Simulation summary

## trigonal ordered In0.25Ga0.75N (space group P3m1)
GFN1-xTB (tight binding) results
cell volume: 111.4 Å³
number of atoms in the cell: 8